First-principles data

Compound & Space group & Theory & Electron effective mass [m0] \\
\hline
C22H32S4 & P-1 & PBEsol+D3(BJ) & 2.67 \\
SnGa₂Te & I-42d & r2SCAN+rVV10 & 0.04 \\
Ru₃Zr₂Sb₂ & R3m & r2SCAN & 2.80 \\
C₁₅H₁₇NO₂S & P-1 & r2SCAN+rVV10 & 12.00 \\
ordered Mg₀.₂₅Hg₀.₂₅Zn₀.₅Te₀.₂₅Se₀.₇₅ & Cc & PBEsol & 0.07 \\
IrGdBa₃O₆ & R-3c & r2SCAN & 1.20 \\
In₂Zn₂S₅ & P6₃mc & r2SCAN+rVV10 & 0.19 \\
ZnTlCsF₄ & P2₁/m & r2SCAN & 0.72 \\